Calculations on Ni3Fe (I4/mmm) with PET-OMat-S (machine-learned potential) yield a volume of the conventional unit cell (Z = 2) of 87.85 Å³ and a volume per atom of 10.98 Å³.
With r2SCAN meta-GGA, we obtain for orthorhombic Ni₈Gd₂SiGe (Immm, orthorhombic) a volume of the unit cell (24 atoms) of 327.3 Å³.